Calculated properties

Calculations on In1 Mg4 Ti1 in Amm2 with PET-OMat-S (machine-learned potential) yield a cell volume per atom of 21.7 Å³ per atom.

With r2SCAN+rVV10, we obtain for rhombohedral Al2O3 (0001) with a hexagonal MoS2 (0001) overlayer an interfacial work of separation of 0.473 J m⁻², a shortest distance across the interface of 2.79 Å and an interface dipole Δ of -0.600 eV.

With r²SCAN, we obtain for Mg4 Se5 Zn1 in Cmc21 a calculated energy gap of 3.03 eV.

Calculations on Na4LaAc3Te8 in R-3m with r2SCAN+rVV10 yield a lanthanum electric field gradient (Vzz) of 1.15 ×10²¹ V/m², a La quadrupolar asymmetry parameter ηQ of 0.00, an absolute value of eQV_zz/h at the lanthanum nucleus of 5.72 MHz, a highest NQR transition frequency for La of 1.22 MHz, an actinium electric field gradient (Vzz) of 3.93 ×10²¹ V/m² and an Ac quadrupolar asymmetry parameter ηQ of 0.26.

With r2SCAN+U+rVV10, we obtain for Ba1 Cl8 Fe2 Rb1 in C2/m a magnetic moment of 0.75 Bohr magnetons per atom.

Measurements on unstrained BaMoO4 (I41/a) find a static permittivity of 9.3 (ceramic, microwave frequency). With r²SCAN, we obtain for scheelite-type barium molybdate(VI) in I41/a (+0.8% [100] uniaxial strain) a low-frequency dielectric constant of 9.4.

Calculations on a neutral Zn vacancy (site 1 of 2) in Rb2Zn3O4 in C2/c (36-atom cell, from the pure elements) with HSE06 (remark: doubtful: it includes the strain energy of another functional's geometry) yield an E_form of 5.64 eV.

Calculations on TmRhAl in Pnma with r²SCAN yield an optical reflectivity R at 450 nm of 56 %, an optical reflectivity R at 550 nm of 50 %, an optical reflectivity R at 633 nm of 56 % and an optical reflectivity R at 650 nm of 58 %.

Calculations on a neutral Al vacancy in Cs2NaAlF6 in Fm-3m (40-atom cell, from the pure elements) with PBEsol yield an E_form of 17.34 eV.

Calculations on O4 Te1 Zn1 in P2/c with r²SCAN yield a mean Bader atomic volume of zinc of 8.7 Å³, a mean Bader atomic volume of tellurium of 8.8 Å³ and a mean Bader atomic volume of oxygen of 12.4 Å³.

Experiment gives BaB2O4 (β, R3c) a density of 3.85 g/cm³ (calculated from X-ray cell, X-ray diffraction). With r²SCAN, we obtain for α-BBO (barium metaborate) an E_hull of 8 meV/atom, a cohesive energy of 6.58 eV per atom and a ρ_calc of 3.72 g/cm^3.

With PBEsol, we obtain for Zr substituting for Pu (next to 6 B, 2 Pu and 12 Rh) in Pu2Ir3Rh3B4 in P6/mmm (1 in 4) a mean density of states in a window of roughly ±0.4 eV centred on EF of 1.021 states/eV per atom, a spin polarization near the Fermi level of 63.27 % and a net spin magnetization integrated over the cell of 14.98 μ_B.

Calculations on Ba2NF (0001) with a Sr2PdO3 (001) overlayer with r2SCAN+rVV10 yield an interfacial work of separation of 0.66 J m⁻², a shortest distance across the interface of 2.40 Å and an interface dipole Δ of -0.61 eV.

Calculations on S2 Sb2 Te1 in R3m with r2SCAN+rVV10 yield a shear modulus μ of 20.6 GPa, a Young modulus of 52.1 GPa, a ν of 0.26, a ρ_calc of 5.38 g/cm^3, a K of 33.0 GPa and a universal anisotropy index A^U of 1.6.

Calculations on F6 Mo1 Ni1 in R-3 with PBEsol yield a compression modulus of 32 GPa.

Calculations on B2 K2 Se7 in C2/c with r2SCAN+rVV10 (remark: without LO-TO splitting) yield a highest-frequency Γ mode without LO–TO splitting of 669 cm⁻¹.